Sr₃P₄ (strontium phosphide) [Fdd2, No. 43] by PET-OMat-S (machine-learned potential) => unit-cell volume (56 atoms) 1476 Å³
LiMgMn₂O₄ (lithium magnesium manganese oxide) [C2/c, No. 15] by PBE+U => unit cell volume 325.1 Å³, number of atoms in the cell 32
V₃C (vanadium carbide) [Cmcm, No. 63] by DFT (r2SCAN) => conventional cell volume (Z = 4) 172.3 Å³, volume per atom 10.77 Å³
PtRh2Te4 [R-3m] by r²SCAN+rVV10 => cell volume (hexagonal axes, Z = 3) 486.6 Å³
Ag-Cu-Bi compound AgCuBi [I4/mmm, No. 139] by SCAN+rVV10 => unit cell volume 235.0 Å³, number of atoms in the cell 12, volume per atom 19.58 Å³
InAlSe₃ (indium aluminum selenide) [Cm, No. 8] by PBE+D3(BJ) => unit cell volume 238.2 Å³, number of formula units Z 2
BaPb2 [Pnma] by PET-MAD-S 1.6 (machine-learned potential) => unit cell volume 922.4 Å³, number of atoms in the cell 24
A15 niobium-germanium by PET-OMat-S (machine-learned potential) => volume of the conventional unit cell (Z = 2) 138.3 Å³